Calculated properties

## Ga1 Pt1 Zn2 in C2/m, no. 12
r2SCAN results
ħω_p (intraband, unscreened): 5.77 eV
minimum principal-axis bare plasma energy ħω_p,min: 4.55 eV
energy of the lowest-lying plasmon: 14.35 eV
fraction of incident sunlight absorbed by an opaque specimen: 41 %
daylight transmission at 10 nm thickness: 23 %
energy width ΔE of the hyperbolic window: 0.00 eV

## Al4 Ga3 Ge1 Sr2 in P-4m2, no. 115
r2SCAN results
ħω_p (intraband, unscreened): 4.97 eV
minimum principal-axis bare plasma energy ħω_p,min: 1.68 eV
energy of the lowest-lying plasmon: 13.15 eV
fraction of incident sunlight absorbed by an opaque specimen: 39 %
daylight transmission at 10 nm thickness: 15 %
energy width ΔE of the hyperbolic window: 0.42 eV